DFT results

- monoclinic Pb₂Ag₂S₃ (C2/m): HSE06 unit cell volume (Z = 2) 357.8 Å³, volume per atom 25.56 Å³
- Co3Ni2Ag (P-3m1): PBE unit cell volume 72.65 Å³, number of atoms in the cell 6
- trigonal Sn₄S₅Se₃ (P3m1): r2SCAN+D3(BJ) unit cell volume 290.7 Å³, number of formula units Z 1
- monoclinic BiPbO₂F (Pm): r2SCAN unit cell volume (5 atoms) 91.50 Å³
- orthorhombic SnMg₂S₄ (Cmmm): r2SCAN unit cell volume (14 atoms) 287.0 Å³
- tetragonal CrIn₂F₄ (I4/mmm): r2SCAN unit cell volume 245.0 Å³, number of atoms in the cell 14
- tetragonal PbSrO₃ (I4/mcm): LAK unit cell volume (20 atoms) 305.2 Å³, volume per atom 15.26 Å³
- rhombohedral ZnSiN₂ (R3m): PBE unit cell volume (hexagonal axes, 12 atoms) 129.4 Å³